Calculated properties

DFT (LDA) gives HfAl2CaO6 (Imm2) a cell volume V (Z = 2) of 191.5 Å³ and a volume per atom of 9.573 Å³.